Compound; Space group; Method; Result
rhombohedral MgHfZn17; R3m; DFT-r2SCAN; unit cell volume (hexagonal axes, 57 atoms) 849.3 Å³
hexagonal CrAl3; P63/mmc; DFT (LDA); "unit cell volume 110.7 Å³; number of formula units Z 2"
Cd4SSe3; Amm2; DFT-r2SCAN; "unit cell volume 449.2 Å³; number of atoms in the cell 16"
orthorhombic ordered W0.5Mo0.5; Cmmm; EAM (force field); "unit cell volume 189.2 Å³; number of atoms in the cell 12"
orthorhombic Ga4Se3S; Pmc21; PET-OMat-S+D3(BJ) (machine-learned potential); "unit cell volume 381.3 Å³; number of formula units Z 2; volume per atom 23.83 Å³"
perovskite SrHfS3; Pnma; DFT-r2SCAN; "unit cell volume 465.8 Å³; number of formula units Z 4"
Sr2TaNbN2O4; P4cc; DFT-HSE06; "unit cell volume 265.2 Å³; number of formula units Z 2; volume per atom 13.26 Å³"
hexagonal aluminium antimonide (AlSb); P63/mmc; PET-OMAD-S (machine-learned potential); unit cell volume (4 atoms) 92.27 Å³
Sr3MgAs6O18I2; P3; r²SCAN+rVV10; "unit cell volume (Z = 1) 471.0 Å³; volume per atom 15.70 Å³"
IrPd3As8; R-3; DFT-r2SCAN; unit cell volume (hexagonal axes, Z = 3) 651.6 Å³
Zr2S3; P-31c; DFT-r2SCAN; "unit cell volume 421.8 Å³; number of formula units Z 4"
orthorhombic PbPd2O3; Cmmm; PET-MAD-S 1.6 (machine-learned potential); "unit cell volume 176.5 Å³; number of formula units Z 2; volume per atom 14.71 Å³"
monoclinic Na2LiAg2AuC6; C2; HISS; "unit cell volume 482.9 Å³; number of atoms in the cell 24; volume per atom 20.12 Å³"
trigonal ordered Mg0.5Zn0.5Se; P3m1; DFT-PBE; "unit cell volume 101.1 Å³; number of atoms in the cell 4"
tetragonal Rb2MgI2Cl2; I4/mmm; r²SCAN+rVV10; "unit cell volume 462.0 Å³; number of atoms in the cell 14; volume per atom 33.00 Å³"
Nb4RuAlC2; P-6m2; DFT-HSE06; "unit cell volume 111.9 Å³; number of atoms in the cell 8; volume per atom 13.99 Å³"
tetragonal NaSr2SiI; P4mm; DFT-r2SCAN; "unit cell volume 217.3 Å³; number of formula units Z 1; volume per atom 43.47 Å³"
IrZn2; I4/mmm; r²SCAN+rVV10; "unit cell volume 80.52 Å³; number of atoms in the cell 6"
EuF3; Pnma; PET-OMATPES (a learned potential that was trained on r²SCAN), at its own relaxed structure and not DFT's; "unit cell volume 203.5 Å³; number of atoms in the cell 16"
BaAuBi2; Cmcm; r²SCAN+rVV10; "unit cell volume 516.8 Å³; number of formula units Z 4"
cubic TaSi; Pm-3m; DFT-PBEsol; "unit cell volume 30.45 Å³; number of formula units Z 1"
orthorhombic Sr2InSi; Amm2; DFT-PBEsol; unit cell volume (8 atoms) 247.3 Å³
rock-salt yttrium monotelluride; -; PET-MAD-S 1.6 (machine-learned potential); unit cell volume (8 atoms) 233.0 Å³
Nb2SnB; P63/mmc; DFT-r2SCAN; "unit cell volume 131.4 Å³; number of atoms in the cell 8"
trigonal TlIn2P3; P3m1; DFT-PBEsol; "unit cell volume 155.8 Å³; number of atoms in the cell 6"
monoclinic HfTiGeSi3; C2; DFT (LDA); unit cell volume (12 atoms) 179.6 Å³
orthorhombic HoNbO3; Pca21; r²SCAN+U; "unit cell volume 251.8 Å³; number of atoms in the cell 20"
tetragonal yttrium diselenide (YSe2); P4/nmm; vdW-DF-cx; "unit cell volume (6 atoms) 134.3 Å³; volume per atom 22.38 Å³"
cubic Ag3Te; Pm-3m; DFT-r2SCAN; "unit cell volume (4 atoms) 80.48 Å³; volume per atom 20.12 Å³"
monoclinic Cs2Rb3KAt6; Cm; PET-MAD-S 1.6 (machine-learned potential); "unit cell volume 1399 Å³; number of formula units Z 2"
tetragonal Li2TaSbO6; P4/m; MS2; "unit cell volume 111.9 Å³; number of formula units Z 1; volume per atom 11.19 Å³"
rhombohedral HfSn2Se6; R-3; BEEF-vdW; unit cell volume (hexagonal axes, 27 atoms) 796.3 Å³